DFT results

crystal	symmetry	method	conventional cell volume (4 atoms) [Å³]	volume per atom [Å³]
Cu3Ga	No. 221	PBEsol	48.06	12.02